When CuPd(110) on In2O3(11−20) (corundum structure) is calculated with r2SCAN+rVV10 (remark: this method failed a lab check: a work of adhesion's change between two substrates), the interfacial work of separation is 1.58 J m-2, the work of adhesion (lesser of the work of separation and twice the metal surface energy) is 1.58 J m-2 and the angle of contact is 101 deg.

We ran r2SCAN+rVV10 on HfO2(010) [Pbca] with an AlGaN2(100) [Pmc21] [wurtzite (11-20)] overlayer and found that its interfacial work of separation is 4.85 J m-2, its minimum distance across the interface d_min is 1.76 Å and its potential step due to the interface dipole is -0.80 eV.

When Fm-3m TiN(100) on Pm-3m HoTl(100) is calculated with r2SCAN+rVV10, the interfacial work of separation is 2.09 J m-2, the minimum distance across the interface d_min is 2.36 Å and the contact potential difference V_CPD is -0.728 eV.

When CaF2(111) [Fm-3m] with a CaSO4(001) [Cmcm] overlayer is calculated with r2SCAN+rVV10, the interfacial work of separation is 0.62 J m-2, the minimum distance across the interface d_min is 2.13 Å and the potential step due to the interface dipole is 0.02 eV.

We ran r2SCAN+rVV10 on P63/mmc Nd(0001) on Fm-3m CaO(100) (remark: this method failed a lab check: work of separation) and found that its interfacial work of separation is 0.93 J m-2.

When a Zn(0001) coating on B-type pentoxide-type Nb2O5(111) is calculated with r2SCAN+rVV10 (remark: this method failed a lab check: a work of adhesion's change between two substrates), the interfacial work of separation is 0.48 J m-2, the work of adhesion (lesser of the work of separation and twice the metal surface energy) is 0.48 J m-2 and the angle of contact is 99 deg.

When BP(110) [F-43m] with a PbI2(0001) [P63mc] [4H polytype] overlayer is calculated with r2SCAN+rVV10, the interfacial work of separation is 0.196 J m-2, the minimum distance across the interface d_min is 3.64 Å and the potential step due to the interface dipole is -0.0979 eV.

We ran r2SCAN+rVV10 on Im-3m Nb(110) on Cmce KO(111), fit 3 (remark: this method failed a lab check: work of separation) and found that its interfacial work of separation is 0.415 J m-2.

When CaTiO3(001) [Pnma] with a SiGe(110) [F-43m] overlayer is calculated with r2SCAN+rVV10, the interfacial work of separation is 1.71 J m-2, the minimum distance across the interface d_min is 1.72 Å and the potential step due to the interface dipole is 1.67 eV.

We ran r2SCAN+rVV10 on a Ba(110) coating on C(111) (diamond type) (remark: this method failed its lab check) and found that its interfacial work of separation is 1.47 J m-2, its work of adhesion (lesser of the work of separation and twice the metal surface energy) is 0.80 J m-2 and its angle of contact is 0 deg.

We ran r2SCAN+rVV10 on Gd3BiO3(100) [C2/m] with a Pt2Si(100) [I4/mmm] overlayer (remark: this method failed a lab check: work of separation) and found that its interfacial work of separation is 2.20 J m-2.

We ran r2SCAN+rVV10 on MoTe2(0001) [P63/mmc] with a Cs2TeCl6(111) [Fm-3m] overlayer and found that its interfacial work of separation is 0.28 J m-2, its minimum distance across the interface d_min is 3.91 Å and its potential step due to the interface dipole is -0.26 eV.

When a Pb(111) coating on sinoite-type Si2N2O(110) is calculated with r2SCAN+rVV10 (remark: this method failed its lab check), the interfacial work of separation is 0.86 J m-2 and the work of adhesion (lesser of the work of separation and twice the metal surface energy) is 0.86 J m-2.

When Pm-3n Nb3Te(100) on Fm-3m LaN(100) is calculated with r2SCAN+rVV10 (remark: this method failed a lab check: work of separation), the interfacial work of separation is 2.18 J m-2.

When Cmcm V2B3(010) on R3m NiS(11-20) is calculated with r2SCAN+rVV10, the interfacial work of separation is 3.77 J m-2, the minimum distance across the interface d_min is 2.12 Å and the contact potential difference V_CPD is -1.38 eV.

When InGaZnO4(11-20) [R3m] with an Al(111) [Fm-3m] overlayer is calculated with r2SCAN+rVV10 (remark: this method failed a lab check: work of separation), the interfacial work of separation is 1.71 J m-2.

We ran r2SCAN+rVV10 on As2SO6(001) [P21212] with a CaGa2As2(10-14) [R-3m] overlayer and found that its interfacial work of separation is 0.37 J m-2, its minimum distance across the interface d_min is 2.44 Å and its potential step due to the interface dipole is 0.34 eV.

We ran r2SCAN+rVV10 on R-3m Sb2Te3(0001) on R-3m Bi2Te2Se(0001) and found that its interfacial work of separation is 0.32 J m-2 and its minimum distance across the interface d_min is 3.92 Å.

When an Au(111) coating on zircon-type HfSiO4(101) is calculated with r2SCAN+rVV10 (remark: this method failed a lab check: a work of adhesion's change between two substrates), the interfacial work of separation is 0.94 J m-2, the work of adhesion (lesser of the work of separation and twice the metal surface energy) is 0.94 J m-2 and the angle of contact is 104 deg.

When TaRuSb(110) [F-43m] with a Nb3Sn(110) [Pm-3n] overlayer is calculated with r2SCAN+rVV10 (remark: this method failed a lab check: work of separation), the interfacial work of separation is 3.94 J m-2.

We ran r2SCAN+rVV10 on Sb2S3(100) [Pnma] with a CaSnO3(001) [Pnma] overlayer and found that its interfacial work of separation is 0.600 J m-2, its minimum distance across the interface d_min is 2.15 Å and its potential step due to the interface dipole is -0.488 eV.

When PdCoO2(01-15) [R-3m] with a ZrSiSe(001) [P4/nmm] overlayer is calculated with r2SCAN+rVV10, the interfacial work of separation is 1.48 J m-2, the minimum distance across the interface d_min is 2.34 Å and the contact potential difference V_CPD is 0.64 eV.

When Im-3m W(110) on F-43m BP(110) is calculated with r2SCAN+rVV10 (remark: this method failed a lab check: work of separation), the interfacial work of separation is 3.89 J m-2.

We ran r2SCAN+rVV10 on Ba(110) on Al-ended Ti3AlC2(0001) (312 MAX structure) and found that its interfacial work of separation is 1.47 J m-2, its angle of contact is 0 deg and its interlayer distance at the interface is 2.77 Å.

When CdS(11-20) [P63mc] with a GaSe(0001) [P63/mmc] overlayer is calculated with r2SCAN+rVV10, the interfacial work of separation is 0.230 J m-2, the minimum distance across the interface d_min is 3.54 Å and the potential step due to the interface dipole is -0.314 eV.

When Fm-3m Pd(100) on F-43m TiPtGe(100) is calculated with r2SCAN+rVV10 (remark: this method failed a lab check: work of separation), the interfacial work of separation is 3.89 J m-2.

We ran r2SCAN+rVV10 on R-3m RbSmSe2(10-14) on I-42d CuInTe2(110) and found that its interfacial work of separation is 0.44 J m-2, its minimum distance across the interface d_min is 2.44 Å and its potential step due to the interface dipole is -1.15 eV.

When an Ag(111) coating on andalusite-type Al2SiO5(101) is calculated with r2SCAN+rVV10 (remark: this method failed a lab check: a work of adhesion's change between two substrates), the interfacial work of separation is 0.57 J m-2, the work of adhesion (lesser of the work of separation and twice the metal surface energy) is 0.57 J m-2 and the angle of contact is 123 deg.

We ran r2SCAN+rVV10 on Mg2Sn(110) [Fm-3m] with a SrTe(100) [Fm-3m] overlayer and found that its interfacial work of separation is 0.688 J m-2, its minimum distance across the interface d_min is 3.10 Å and its potential step due to the interface dipole is -1.35 eV.

We ran r2SCAN+rVV10 on Tl(0001) on Sc-ended ScB2(11−21) (aluminium diboride structure) and found that its interfacial work of separation is 1.26 J m-2, its work of adhesion (lesser of the work of separation and twice the metal surface energy) is 0.94 J m-2, its angle of contact is 0 deg and its interlayer distance at the interface is 1.99 Å.

When ZnS(0001)A [P63mc] [4H polytype] with a Nb3Pt(111) [Pm-3n] overlayer is calculated with r2SCAN+rVV10 (remark: this method failed a lab check: work of separation), the interfacial work of separation is 2.66 J m-2.

We ran r2SCAN+rVV10 on MgNb2O6(110) [Pbcn] with a PdHg(101) [P4/mmm] overlayer (remark: this method failed a lab check: work of separation) and found that its interfacial work of separation is 0.65 J m-2.